Simulation summary

Calculations on InMgRh2 (P4/mmm, No. 123) with PBEsol+DMFT yield a largest paramagnetic-state d-shell local moment at long times of 0.044 μB, a maximum equal-time d-shell moment of 1.081 μB and a quasiparticle mass renormalization of 1.141.